Calculated properties

Mg2Cu2ZnSi (Cmcm) (compare: mixture) was studied in PBEsol, where its band gap in PBEsol equals 0.00 eV.

B2 RuTi (Pm3̄m) was studied in r2SCAN, where its density of states within about 0.2 eV of the Fermi level equals 0.240 states/eV per atom, its mean Fermi velocity equals 6.698 10⁵ m/s, its Drude plasma energy (mean over directions) equals 4.712 eV and its resistivity times mean free path, ρλ (mean over directions) equals 16.52 10⁻¹⁶ Ω m².

Within r2SCAN, Li₂NaP (Fm3̄m) is found to have a hole mass (harmonic mean over directions) of 0.396 m_e, a shear modulus (Hill average) of 30.17 GPa, a Young's modulus (Hill average) of 72.62 GPa, an elastic constant C11 of 75.52 GPa and an elastic constant C12 of 23.46 GPa.

Within rev-vdW-DF2, Cd₂OF₂ (Cc) is found to have a volume of 15 Å³/atom.